formula  space group  method  result
Na4AgAuAs2  C2/m  r2SCAN + SOC  magnitude of the valence-band spin splitting 0.00 meV; valence-band spin-splitting constant 0.00 eV Å; conduction-band spin splitting 0.00 meV; coefficient α of the linear-in-k spin splitting in the conduction band 0.00 eV Å
Li2Mg2TeO6  C2/m  r2SCAN + SOC  magnitude of the valence-band spin splitting 0.00 meV; valence-band spin-splitting constant 0.00 eV Å; conduction-band spin splitting 0.00 meV; coefficient α of the linear-in-k spin splitting in the conduction band 0.00 eV Å
Y6C3SeS2  C2/m  r2SCAN + SOC  magnitude of the valence-band spin splitting 0.00 meV; valence-band spin-splitting constant 0.00 eV Å; conduction-band spin splitting 0.00 meV; coefficient α of the linear-in-k spin splitting in the conduction band 0.00 eV Å
YInBr6  C2  r2SCAN + SOC  magnitude of the valence-band spin splitting 0.00 meV; valence-band spin-splitting constant 0.10 eV Å; conduction-band spin splitting 0.00 meV; coefficient α of the linear-in-k spin splitting in the conduction band 0.07 eV Å
CsNa2Ca2F7  I4/mmm  r2SCAN + SOC  magnitude of the valence-band spin splitting 0.00 meV; valence-band spin-splitting constant 0.00 eV Å; conduction-band spin splitting 0.00 meV; coefficient α of the linear-in-k spin splitting in the conduction band 0.00 eV Å
RbZnInAs2  C2/m  r2SCAN + SOC  magnitude of the valence-band spin splitting 0.00 meV; valence-band spin-splitting constant 0.00 eV Å; conduction-band spin splitting 0.00 meV; coefficient α of the linear-in-k spin splitting in the conduction band 0.00 eV Å
C12H8O14Sr2  P-1  r2SCAN + SOC  magnitude of the valence-band spin splitting 0.00 meV; valence-band spin-splitting constant 0.00 eV Å; conduction-band spin splitting 0.00 meV; coefficient α of the linear-in-k spin splitting in the conduction band 0.00 eV Å
TlAlF4  C2/c  r2SCAN + SOC  magnitude of the valence-band spin splitting 0.00 meV; valence-band spin-splitting constant 0.00 eV Å; conduction-band spin splitting 0.00 meV; coefficient α of the linear-in-k spin splitting in the conduction band 0.00 eV Å
Li10AuN3  P-6m2  r2SCAN + SOC  magnitude of the valence-band spin splitting 7 meV; conduction-band spin splitting 0.00 meV
Cs3Nb2AsSe11  Cc  r2SCAN + SOC  magnitude of the valence-band spin splitting 0.00 meV; conduction-band spin splitting 2 meV
KAg2AlF6  R-3  r2SCAN + SOC  magnitude of the valence-band spin splitting 0.00 meV; valence-band spin-splitting constant 0.00 eV Å; conduction-band spin splitting 0.00 meV; coefficient α of the linear-in-k spin splitting in the conduction band 0.00 eV Å
Cd2ScSbO6  R3  r2SCAN + SOC  magnitude of the valence-band spin splitting 9 meV; valence-band spin-splitting constant 0.08 eV Å; conduction-band spin splitting 0.00 meV
NaGaUO5  C2/c  r2SCAN + SOC  magnitude of the valence-band spin splitting 0.00 meV; valence-band spin-splitting constant 0.00 eV Å; conduction-band spin splitting 0.00 meV; coefficient α of the linear-in-k spin splitting in the conduction band 0.00 eV Å
NaLi2TaO4  I-42m  r2SCAN + SOC  magnitude of the valence-band spin splitting 38 meV; valence-band spin-splitting constant 0.22 eV Å; conduction-band spin splitting 0.00 meV
Ti2Pd2AlSb  I-42d  r2SCAN + SOC  magnitude of the valence-band spin splitting 0.00 meV; conduction-band spin splitting 0.00 meV; coefficient α of the linear-in-k spin splitting in the conduction band 0.13 eV Å
Cs3Rb2NpO6  C2/m  r2SCAN + SOC  magnitude of the valence-band spin splitting 0.00 meV; valence-band spin-splitting constant 0.00 eV Å; conduction-band spin splitting 0.00 meV; coefficient α of the linear-in-k spin splitting in the conduction band 0.00 eV Å
LiUVO6  P-1  r2SCAN + SOC  magnitude of the valence-band spin splitting 0.00 meV; valence-band spin-splitting constant 0.00 eV Å; conduction-band spin splitting 0.00 meV; coefficient α of the linear-in-k spin splitting in the conduction band 0.00 eV Å
CaMo2O5(SeO3)2  P-1  r2SCAN + SOC  magnitude of the valence-band spin splitting 0.00 meV; valence-band spin-splitting constant 0.00 eV Å; conduction-band spin splitting 0.00 meV; coefficient α of the linear-in-k spin splitting in the conduction band 0.00 eV Å
Hf2MoO4(PO4)2  Pbcn  r2SCAN + SOC  magnitude of the valence-band spin splitting 0.00 meV; valence-band spin-splitting constant 0.00 eV Å; conduction-band spin splitting 0.00 meV; coefficient α of the linear-in-k spin splitting in the conduction band 0.00 eV Å
C5H4N4O  P21/c  r2SCAN + SOC  magnitude of the valence-band spin splitting 0.00 meV; valence-band spin-splitting constant 0.00 eV Å; conduction-band spin splitting 0.00 meV; coefficient α of the linear-in-k spin splitting in the conduction band 0.00 eV Å
Hf2Ir2BiSb  Pm  r2SCAN + SOC  magnitude of the valence-band spin splitting 15 meV; valence-band spin-splitting constant 0.20 eV Å; conduction-band spin splitting 0.00 meV; coefficient α of the linear-in-k spin splitting in the conduction band 0.06 eV Å
LiCa2NS  P4/mmm  r2SCAN + SOC  magnitude of the valence-band spin splitting 0.00 meV; valence-band spin-splitting constant 0.00 eV Å; conduction-band spin splitting 0.00 meV; coefficient α of the linear-in-k spin splitting in the conduction band 0.00 eV Å
Rb2AuNpO6  I4/mmm  r2SCAN + SOC  magnitude of the valence-band spin splitting 0.00 meV; valence-band spin-splitting constant 0.00 eV Å; conduction-band spin splitting 0.00 meV; coefficient α of the linear-in-k spin splitting in the conduction band 0.00 eV Å
C12H10Cl2N2O4Pd  P-1  r2SCAN + SOC  magnitude of the valence-band spin splitting 0.00 meV; valence-band spin-splitting constant 0.00 eV Å; conduction-band spin splitting 0.00 meV; coefficient α of the linear-in-k spin splitting in the conduction band 0.00 eV Å
C11H16O2  P2_1  r2SCAN + SOC  magnitude of the valence-band spin splitting 0.00 meV; conduction-band spin splitting 0.00 meV
K4UO2(PO4)2  P42/nmc  r2SCAN + SOC  magnitude of the valence-band spin splitting 0.00 meV; valence-band spin-splitting constant 0.00 eV Å; conduction-band spin splitting 0.00 meV; coefficient α of the linear-in-k spin splitting in the conduction band 0.00 eV Å
Cs3SrPb2F9  P-3m1  r2SCAN + SOC  magnitude of the valence-band spin splitting 0.00 meV; valence-band spin-splitting constant 0.00 eV Å; conduction-band spin splitting 0.00 meV; coefficient α of the linear-in-k spin splitting in the conduction band 0.00 eV Å
Cs3PbCd2F9  P-3m1  r2SCAN + SOC  magnitude of the valence-band spin splitting 0.00 meV; valence-band spin-splitting constant 0.00 eV Å; conduction-band spin splitting 0.00 meV; coefficient α of the linear-in-k spin splitting in the conduction band 0.00 eV Å
PdO2  P63mc  r2SCAN + SOC  magnitude of the valence-band spin splitting 3 meV; conduction-band spin splitting 2 meV
SiAsTe3  R-3  r2SCAN + SOC  magnitude of the valence-band spin splitting 0.00 meV; valence-band spin-splitting constant 0.00 eV Å; conduction-band spin splitting 0.00 meV; coefficient α of the linear-in-k spin splitting in the conduction band 0.00 eV Å
C14H11NO3S  P-1  r2SCAN + SOC  magnitude of the valence-band spin splitting 0.00 meV; valence-band spin-splitting constant 0.00 eV Å; conduction-band spin splitting 0.00 meV; coefficient α of the linear-in-k spin splitting in the conduction band 0.00 eV Å
Y2As4O9  P-1  r2SCAN + SOC  magnitude of the valence-band spin splitting 0.00 meV; valence-band spin-splitting constant 0.00 eV Å; conduction-band spin splitting 0.00 meV; coefficient α of the linear-in-k spin splitting in the conduction band 0.00 eV Å